Computed values

Q: What does r2SCAN+U give for Cr1 Li3 O4 (P212121)?
A: The isochoric heat capacity C_V at T = 50 K is 13.6 J/(mol K), the isochoric heat capacity C_V at T = 100 K is 47.2 J/(mol K), the isochoric heat capacity C_V at T = 200 K is 108.0 J/(mol K), the isochoric heat capacity C_V at T = 298 K is 143.2 J/(mol K), the isochoric heat capacity C_V at T = 600 K is 180.8 J/(mol K) and the isochoric heat capacity C_V at T = 1000 K is 192.0 J/(mol K).

Task: estimate the r²SCAN result for Co1 Cu1 Ga1 Ni1 (F-43m).
Answer: E_hull 86 meV/atom, cohesive energy per atom 4.14 eV per atom, density of states at the Fermi level 0.40 per eV per atom, band-structure Sommerfeld coefficient γ_band 3.72 mJ/(mol K²) and calculated density 9.01 g/cm3

Task: estimate the r²SCAN result for Ba3 Cu1 Pt2 (Pnma).
Answer: E_hull 40 meV/atom, cohesive energy per atom 4.18 eV per atom, density of states at the Fermi level 0.58 per eV per atom, band-structure Sommerfeld coefficient γ_band 8.16 mJ/(mol K²), calculated density 7.92 g/cm3 and formation energy E_f calculated with spin–orbit coupling (SOC) -0.581 eV per atom

Task: estimate the r²SCAN result for Al3 Nb12 Sb1 (Pmmm).
Answer: E_hull 32 meV/atom, cohesive energy per atom 5.91 eV per atom, density of states at the Fermi level 1.29 per eV per atom, band-structure Sommerfeld coefficient γ_band 48.6 mJ/(mol K²), calculated density 7.73 g/cm3 and formation energy E_f calculated with spin–orbit coupling (SOC) -0.256 eV per atom

Task: estimate the PBEsol+DMFT result for the (001) surface of Co3PdNi (Cmcm) (4.0 Å film).
Answer: Sommerfeld constant 137.30 mJ/(mol K²)

Q: What does r²SCAN give for BaNi2Ga3 (Cmcm)?
A: The E_hull is 0.0 meV/atom, the cohesive energy per atom is 3.79 eV per atom, the density of states at the Fermi level is 0.47 per eV per atom, the band-structure Sommerfeld coefficient γ_band is 6.66 mJ/(mol K²) and the calculated density is 7.26 g/cm3.

Task: estimate the PBEsol+DMFT result for Ga3 Nb1 (I4/mmm) (under uniaxial strain of -0.8% in the [001] direction).
Answer: Sommerfeld constant 1.804 mJ/(mol K²)

Task: estimate the PBEsol+DMFT result for N1 V8 (P42/mnm).
Answer: Sommerfeld constant 28.512 mJ/(mol K²)

Task: estimate the PET-OMAD-S (machine-learned potential) result for N4 Nb1 Ti3 (Pm-3m).
Answer: lowest zone-centre optic mode frequency (negative when imaginary) 111.9 cm⁻¹, isotropically averaged linear thermal expansion coefficient (TEC) at 300 K 13.37 10⁻⁶/K, thermodynamic Grüneisen parameter γ_th at 300 K 3.380, heat capacity at constant pressure (300 K) 157.36 J/(mol K) and S_298.15 152.56 J/(mol K)

Q: What does PBEsol+DMFT give for TiSnSe (P4/nmm)?
A: The Sommerfeld constant is 3.867 mJ/(mol K²).

Q: What does r²SCAN give for Ca1 Cu1 Pd1 Zn1 (R3m)?
A: The E_hull is 76 meV/atom, the cohesive energy per atom is 3.30 eV per atom, the density of states at the Fermi level is 0.39 per eV per atom, the band-structure Sommerfeld coefficient γ_band is 3.72 mJ/(mol K²) and the calculated density is 5.87 g/cm3.

Task: estimate the PBEsol+DMFT result for Te1 Ti1 (Pnma).
Answer: Sommerfeld constant 4.640 mJ/(mol K²)

Q: What does r²SCAN give for YbRhSn (P-62m)?
A: The E_hull is 15 meV/atom, the cohesive energy per atom is 4.39 eV per atom, the density of states at the Fermi level is 0.97 per eV per atom, the band-structure Sommerfeld coefficient γ_band is 6.87 mJ/(mol K²), the calculated density is 10.51 g/cm3 and the formation energy E_f calculated with spin–orbit coupling (SOC) is -0.836 eV per atom.

Task: estimate the r²SCAN result for Ba1 Ca2 In6 O12 (P-6).
Answer: phonon entropy at 50 K 32 J/(mol K), phonon entropy at 100 K 118 J/(mol K), phonon entropy at 200 K 304 J/(mol K), phonon entropy at 298 K 462 J/(mol K), phonon entropy at 600 K 790 J/(mol K) and phonon entropy at 1000 K 1048 J/(mol K)

Task: estimate the r²SCAN result for As2 Ni1 Y1 (P4/nmm).
Answer: E_hull 97 meV/atom, cohesive energy per atom 4.59 eV per atom, density of states at the Fermi level 0.77 per eV per atom, band-structure Sommerfeld coefficient γ_band 7.28 mJ/(mol K²) and calculated density 6.76 g/cm3

Task: estimate the PBEsol+DMFT result for Mo4 Ti1 (I4/m).
Answer: Sommerfeld constant 7.815 mJ/(mol K²)

Task: estimate the PBEsol+DMFT result for NiPtSe2 (Pnnm) (on the lattice of NiPdSe2).
Answer: Sommerfeld constant 6.632 mJ/(mol K²)

Q: What does r²SCAN give for amorphous Ta38Ti37Ni25 (remark: a learned potential made the glass)?
A: The vibrational entropy (300 K) is 4.21 k_B per atom and the phonon zero-point energy is 30.0 meV/atom.

Task: estimate the PBEsol+DMFT result for Co6 Mo1 Nb1 (P4/mmm).
Answer: Sommerfeld constant 58.320 mJ/(mol K²)

Q: What does r2SCAN+rVV10 give for Ba6 Cl2 Se3 Te1 (C2/m)?
A: The E_hull is 17 meV/atom, the cohesive energy per atom is 4.51 eV per atom, the density of states at the Fermi level is 0.33 per eV per atom, the band-structure Sommerfeld coefficient γ_band is 9.4 mJ/(mol K²), the calculated density is 4.89 g/cm3 and the formation energy E_f calculated with spin–orbit coupling (SOC) is -2.296 eV per atom.

Q: What does PBEsol+DMFT give for Cs1 H1 Ni1 (Cmcm) (using the FrNiH cell parameters)?
A: The Sommerfeld constant is 4.317 mJ/(mol K²).

Task: estimate the r²SCAN result for Li2MgPt2Si2 (R-3m).
Answer: E_hull 11 meV/atom, cohesive energy per atom 4.39 eV per atom, density of states at the Fermi level 0.26 per eV per atom, band-structure Sommerfeld coefficient γ_band 4.20 mJ/(mol K²), calculated density 7.61 g/cm3 and formation energy E_f calculated with spin–orbit coupling (SOC) -0.722 eV per atom

Q: What does PBEsol+DMFT give for Co8 N1 (Fm-3m) (strained +3% in shear between [001] and [110])?
A: The Sommerfeld constant is 152.73 mJ/(mol K²).

Task: estimate the r²SCAN result for As3 S4 Sc8 Se1 (R-3m).
Answer: E_hull 15 meV/atom, cohesive energy per atom 5.35 eV per atom, density of states at the Fermi level 0.44 per eV per atom, band-structure Sommerfeld coefficient γ_band 16.5 mJ/(mol K²) and calculated density 4.31 g/cm3